Crystal; Space group; Theory; Remark; Result
NaB₁₅; I2₁2₁2₁; r²SCAN; -; "volume of the unit cell 485.8 Å³; number of atoms in the cell 64"
Ni₂W; Cmcm; LDA; -; "volume of the unit cell 140.4 Å³; number of atoms in the cell 12"
IrRhIn2; P4/mmm; r²SCAN+rVV10+SOC; -; volume of the unit cell (4 atoms) 65.69 Å³
ordered Hf₀.₅Ti₀.₅O₂; C2; PBEsol; -; "volume of the unit cell (12 atoms) 151.2 Å³; volume per atom 12.60 Å³"
BaMo2O5(SeO3)2; Cmc21; r²SCAN; -; "volume of the unit cell (64 atoms) 993.3 Å³; volume per atom 15.52 Å³"
CoFeMn; I4mm; PBEsol; -; "volume of the unit cell 65.48 Å³; number of formula units Z 2; volume per atom 10.91 Å³"
NiPdSi₄; R3̄m; HSE06; -; "volume of the unit cell (hexagonal axes) 260.0 Å³; number of atoms in the cell 18"
Al₂LaGe₂; P3̄m1; PET-OMat-S (machine-learned potential); -; volume of the unit cell (5 atoms) 113.8 Å³
BeZn₄Ca₁₅O₂₀; P1; r²SCANh; -; "volume of the unit cell 517.2 Å³; number of atoms in the cell 40"
Ag₃C; P6₃22; r²SCAN; -; "volume of the unit cell (8 atoms) 124.6 Å³; volume per atom 15.58 Å³"
Na2Mg5HfTa4Ru4; I4mm; r²SCAN; -; "volume of the unit cell (Z = 2) 635.5 Å³; volume per atom 19.86 Å³"
Al₅Co; I4/mcm; r²SCAN; -; volume of the unit cell (Z = 4) 367.0 Å³
Na3MnThCl9; P321; r²SCAN+U+rVV10; -; "volume of the unit cell (Z = 2) 741.7 Å³; volume per atom 26.49 Å³"
WMoZr₂Ge₄Si₄; C222; vdW-DF3-opt2; -; "volume of the unit cell 380.0 Å³; number of formula units Z 2"
Ti₃InS₆; P3̄m1; r²SCAN+rVV10; -; "volume of the unit cell 196.9 Å³; number of formula units Z 1; volume per atom 19.69 Å³"
(NO₂)SbF₆ (nitryl hexafluoroantimonate); Cmmm; r²SCAN+rVV10; -; volume of the unit cell (Z = 2) 258.4 Å³
Mn3PtNi4; Cmmm; PBEsol; -; volume of the unit cell (Z = 2) 189.8 Å³
TiPdZn2; P4/mmm; SevenNet-0 (machine-learned potential); doubtful: it relaxed to a cell whose proportions differ from the given one's by over 8%; "volume of the unit cell (Z = 1) 60.68 Å³; volume per atom 15.17 Å³"
Zr₄C₃N; R3̄m; PBE; -; volume of the unit cell (hexagonal axes, Z = 3) 307.1 Å³
SnPb₂S₂Te; I4/mmm; PET-MAD-S 1.6 (machine-learned potential); -; "volume of the unit cell (12 atoms) 343.4 Å³; volume per atom 28.62 Å³"
ZnLa₆Mg; P4/mmm; PBEsol; -; "volume of the unit cell 240.7 Å³; number of formula units Z 1"
V₂SiO₅; Fddd; r²SCAN+U; -; "volume of the unit cell (Z = 8) 718.1 Å³; volume per atom 11.22 Å³"
Rh₃La₃Si₂; Pnma; r²SCAN; -; "volume of the unit cell 696.3 Å³; number of atoms in the cell 32"
marcasite chromium diantimonide; -; MACE-MPA-0 (machine-learned potential); not the ground state; volume of the unit cell (6 atoms) 137.1 Å³
LiRbI₂; Cmcm; r²SCAN+D3(BJ); -; "volume of the unit cell 621.3 Å³; number of formula units Z 4"
NiVO₅P; C2/c; PBE+U; -; "volume of the unit cell 361.6 Å³; number of atoms in the cell 32"
InGa3S4; P3m1; r²SCAN+D3(BJ); -; "volume of the unit cell 361.3 Å³; number of formula units Z 2"
CaBeF₄ (calcium tetrafluoroberyllate); I4₁/a; r²SCAN; -; "volume of the unit cell 259.2 Å³; number of formula units Z 4"
Hf4GaSi; I422; PBEsol; -; "volume of the unit cell (12 atoms) 223.8 Å³; volume per atom 18.65 Å³"
SnCe₂K₂Se₆; C2/m; r²SCAN+rVV10; -; "volume of the unit cell 708.2 Å³; number of formula units Z 2; volume per atom 32.19 Å³"
InGd; Pm3̄m; r²SCAN; -; volume of the unit cell (2 atoms) 54.38 Å³
ordered Sc₀.₅Al₂.₅BN₄; P3m1; PBEsol; -; volume of the unit cell (16 atoms) 156.9 Å³